Calculated properties

| Crystal | Symmetry | Method | Result |
|---|---|---|---|
| AuHfNi | Cmcm, #63 | r2SCAN | average net Bader charge per Hf atom 1.74 e; average net Bader charge per Ni atom -0.62 e; average net Bader charge per Au atom -1.13 e |
| AcBrO | P4/nmm, #129 | r2SCAN | average net Bader charge per Ac atom 2.23 e; average net Bader charge per O atom -1.45 e; average net Bader charge per Br atom -0.79 e |
| CaO6PdY2 | P21/c, #14 | r2SCAN | average net Bader charge per Ca atom 1.53 e; average net Bader charge per Y atom 2.23 e; average net Bader charge per Pd atom 1.49 e; average net Bader charge per O atom -1.25 e |
| CNdRh3 | Pm-3m, #221 | r2SCAN | average net Bader charge per Nd atom 1.56 e; average net Bader charge per Rh atom -0.25 e; average net Bader charge per C atom -0.81 e |
| Cs3GeS3 | C2/m, #12 | r2SCAN+rVV10 | average net Bader charge per Cs atom 0.80 e; average net Bader charge per Ge atom 1.05 e; average net Bader charge per S atom -1.14 e |
| CaRh4Sb3Sr2 | P-4m2, #115 | r2SCAN | average net Bader charge per Sr atom 1.40 e; average net Bader charge per Ca atom 1.25 e; average net Bader charge per Rh atom -0.86 e; average net Bader charge per Sb atom -0.20 e |
| O15Sr3Ta5 | P4/mbm, #127 | r2SCAN | average net Bader charge per Sr atom 1.68 e; average net Bader charge per Ta atom 2.98 e; average net Bader charge per O atom -1.33 e |
| CuMo3NPt | P213, #198 | r2SCAN | average net Bader charge per Mo atom 0.95 e; average net Bader charge per Pt atom -1.21 e; average net Bader charge per Cu atom -0.11 e; average net Bader charge per N atom -1.51 e |